{"formula": "Al₆Hf₂Ru₃Ti", "sg": "Imm2", "xc": "DFT (PBEsol)", "mean Hf–neighbor distance (8 nearest neighbors) [Å]": 2.736}